DFT results

HSE06 without dispersion (on r2SCAN+rVV10's structures) run on B3AsSe2 (space group R3m, rhombohedral), scheme: MBD, parts: layers finished: exfoliation energy in HSE06 without a dispersion term = 0.1 meV/Å²